[r²SCAN] tetragonal InZnAgTi (P4mm, no. 99): shear modulus = 46.1 GPa, Young's modulus E = 120 GPa, Poisson's coefficient ν = 0.30, crystal density = 7.99 g/cc, bulk modulus −V(∂P/∂V) = 101 GPa, universal elastic anisotropy (A_U) = 0.22
[r2SCAN+U] trigonal V2MnBaO8 (P-3, no. 147): shear modulus = 37.0 GPa, Young's modulus E = 85.0 GPa, Poisson's coefficient ν = 0.15, crystal density = 4.16 g/cc, bulk modulus −V(∂P/∂V) = 39.0 GPa, universal elastic anisotropy (A_U) = 0.63
[r2SCAN+rVV10] C7H6ClNS (P-1): shear modulus = 6.9 GPa, Young's modulus E = 17.6 GPa, Poisson's coefficient ν = 0.28, crystal density = 1.62 g/cc, bulk modulus −V(∂P/∂V) = 12.2 GPa, universal elastic anisotropy (A_U) = 2.6
[r²SCAN] Ag2ZnI4 (I-4): shear modulus = 6.8 GPa, Young's modulus E = 17.9 GPa